First-principles data

monoclinic B$_{4}$C(010)/orthorhombic SrCaGe(101); r2SCAN+rVV10; shortest interfacial contact distance 1.96 angstrom
NbMoSi$_{4}$ [C2/m], at a pressure of 4.5 GPa; r2SCAN; lowest optical-branch frequency at the BZ center (negative for an imaginary mode) 204.9 1/cm